Simulation summary

## VNi2Te3 (space group P21/m)
r²SCAN+rVV10 results
bulk modulus: 34 GPa

## Zn2HgS2Te (space group Imm2)
Stillinger-Weber (force field) results
bulk modulus: 78 GPa

## Nb4SiCN2 (space group Pmm2)
PET-OMat-S (machine-learned potential) results
bulk modulus: 230 GPa

## CuO (space group Pbcm)
r²SCAN+U results
bulk modulus: 119 GPa

## BiLaRb2Te2S2 (space group P2/m)
CAM-B3LYP results
bulk modulus: 31 GPa

## Al3AgSc12 (space group P4/mmm)
DFT (r2SCAN) results
bulk modulus: 65 GPa

## Ni2ScY2 (space group C2/m)
DFT (r2SCAN) results
bulk modulus: 71 GPa

## GaCo2Nb2Sb (space group I-42d)
DFT-PBEsol results
bulk modulus: 180 GPa

## Rb3Mn2Cl7 (space group I4/mmm)
r²SCAN+U+rVV10 results
bulk modulus: 29 GPa

## In6ScCa5 (space group Immm)
DFT (r2SCAN) results
bulk modulus: 42 GPa

## Zn2Cu2Ca (space group I4/mmm)
DFT (r2SCAN) results
bulk modulus: 74 GPa

## Pb2ZrTcO6 (space group P21/c)
DFT (r2SCAN) results
bulk modulus: 177 GPa

## Ga2BSb3 (space group P3m1)
DFT-PBEsol results
bulk modulus: 62 GPa

## Ga6K (space group Pm-3m)
PET-OMAD-S (machine-learned potential) results
bulk modulus: 37 GPa

## Sc6GeP2S3 (space group C2/m)
DFT (r2SCAN) results
bulk modulus: 97 GPa

## Ca4Ni3V(P2O7)4 (space group P1)
r²SCAN+U results
bulk modulus: 85 GPa

## C22H34Co2N2O20 (space group P-1)
r²SCAN+rVV10 results
bulk modulus: 30 GPa

## zincblende GaN
DFT (r2SCAN) results
bulk modulus: 195 GPa
experiment: GaN (wurtzite, P63mc): bulk modulus = 210 GPa (300 K, adiabatic, from the measured elastic constants)

## Zn2Au2Mg2Y (space group R-3m)
DFT (r2SCAN) results
bulk modulus: 79 GPa

## TmTe3 (space group Cmcm)
r²SCAN+rVV10 results
bulk modulus: 47 GPa

## Sc2Pt9In (space group P4/mmm)
DFT (r2SCAN) results
bulk modulus: 219 GPa

## CuC10N3H9Cl2 (space group C2)
r²SCAN+rVV10 results
bulk modulus: 15 GPa

## Pd3RhMn4 (space group Pmmm)
DFT (r2SCAN) results
bulk modulus: 147 GPa

## K2MnCr2S6 (space group Cm)
DFT (r2SCAN) results
bulk modulus: 49 GPa